Computed values

| Crystal | Space group | Method | Result |
|---|---|---|---|
| tetragonal MgMnTe₂ | I-42d, No. 122 | r2SCAN, with PBEsol+U's ε∞ | highest vibration at Γ, with the longitudinal shift 269 cm⁻¹; static birefringence 0 |
| pauflerite (O₅SV) | - | r2SCAN+rVV10, with HSE06's ε∞ | highest vibration at Γ, with the longitudinal shift 1263 cm⁻¹ |
| triclinic Cu₂Na₄O₈SnTi | P-1, No. 2 | r2SCAN+U, with HSE06's ε∞ | highest vibration at Γ, with the longitudinal shift 655 cm⁻¹; static birefringence 1.76 |
| rhombohedral Gd₃Ge₄NdO₁₄ | R-3m, No. 166 | r2SCAN, with HSE06's ε∞ | highest vibration at Γ, with the longitudinal shift 716 cm⁻¹ |